Crystal, Space group, Theory, Remark, Result
ScAuIn5 intermetallic, "P4/mmm, #123", HSE06, -, unit cell volume (7 atoms) 164.8 Å³
InNi2Ga intermetallic, "P4/mmm, #123", HSE06, -, unit cell volume 54.30 Å³; number of formula units Z 1
Hg2MgTe3, I4/mmm, HSE06, -, unit cell volume 332.6 Å³; number of atoms in the cell 12
VPbO3Cl, "Pnma, #62", revPBE, it relaxed far from the starting structure, unit cell volume 547.2 Å³; number of formula units Z 4
AuCu3Sn4 intermetallic, "P2/m, #10", PBEsol, -, unit cell volume 155.1 Å³; number of atoms in the cell 8
BaMg2AsBi, "P3m1, #156", PBEsol, -, unit cell volume (5 atoms) 149.5 Å³
sodium aluminum oxide NaAlO2, "I-42d, #122", MACE-MPA-0 (machine-learned potential), -, unit cell volume 204.0 Å³; number of formula units Z 4
Cd4ZnS2Se3, Imm2, PET-OMAD-S (machine-learned potential), -, unit cell volume 509.0 Å³; number of atoms in the cell 20
CdKGeAs2, "P-1, #2", r2SCAN+rVV10, -, unit cell volume (Z = 4) 518.6 Å³; volume per atom 25.93 Å³
Ni3Sn4 intermetallic, "C2/m, #12", RPBE, -, unit cell volume (Z = 2) 264.0 Å³
magnesium zinc titanium sulfide Mg11Zn4TiS16, "P1, #1", r²SCAN, -, unit cell volume 702.4 Å³; number of atoms in the cell 32; volume per atom 21.95 Å³
LiMgPtSn intermetallic, "F-43m, #216", LDA, -, unit cell volume (16 atoms) 255.6 Å³